First-principles data

Within r2SCAN, hexagonal UPt2Al3 intermetallic (space group No. 191) (remark: not the ground state; doubtful) is found to have a cell volume V of 105.8 Å³ and a number of atoms in the cell of 6. InGa3O6 (space group Cm) was studied in GFN1-xTB (tight binding), where its unit cell volume equals 250.9 Å³, its number of atoms in the cell equals 20 and its volume per atom equals 12.55 Å³. monoclinic palladium platinum scandium oxide PdPt3Sc4O14 (space group No. 12) was studied in r2SCAN, where its unit cell volume equals 479.6 Å³, its number of atoms in the cell equals 44 and its volume per atom equals 10.90 Å³. Within HSE06, orthorhombic Ga5 N4 Sb1 (space group No. 44) is found to have a conventional cell volume (20 atoms) of 277.0 Å³ and a volume per atom of 13.85 Å³. Within r2SCAN, Y2SiAs (space group Cmcm) is found to have a unit cell volume of 374.7 Å³, a number of formula units Z of 4 and a volume per atom of 23.42 Å³. cubic Pt7Cu intermetallic (space group No. 225) was studied in r2SCAN, where its unit-cell volume (32 atoms) equals 475.9 Å³. Within r²SCAN+rVV10, tetragonal potassium lithium beryllium fluoride KLiBe2F6 (space group No. 79) is found to have a cell volume V (80 atoms) of 1116 Å³ and a volume per atom of 13.95 Å³. Within HSE06, triclinic As2 Cu1 Ga1 Ge1 P2 Si1 (space group No. 1) is found to have a volume of the conventional unit cell (8 atoms) of 162.2 Å³. Within LDA, cubic MoCr4Ga intermetallic (space group No. 216) is found to have a volume of the conventional unit cell (Z = 4) of 290.6 Å³. rhombohedral Sc4CoPd2Zn intermetallic (space group No. 166) was studied in PET-OMat-S (machine-learned potential), where its volume of the conventional unit cell (hexagonal axes) equals 423.8 Å³ and its number of atoms in the cell equals 24. Within HSE06, MgLaRu2Ge2 (space group P4mm) is found to have a unit-cell volume (Z = 1) of 118.9 Å³. Within vdW-DF2, La2AgAuGa4 (space group Amm2) is found to have a cell volume (Z = 2) of 389.8 Å³. MnFe6Ga6 (space group Immm) was studied in r2SCAN, where its volume of the unit cell equals 356.5 Å³ and its number of formula units Z equals 2. Hg2Zn6S7Se (space group P3m1) was studied in r2SCAN, where its unit cell volume equals 343.5 Å³ and its number of formula units Z equals 1. Within PBEsol, LaNb2Ir2 (space group Fmmm) is found to have a unit-cell volume (20 atoms) of 414.6 Å³. orthorhombic Ge1 S4 Sb1 Sc1 (space group No. 67) was studied in PET-OMat-S (machine-learned potential), where its cell volume V (28 atoms) equals 622.1 Å³ and its volume per atom equals 22.22 Å³.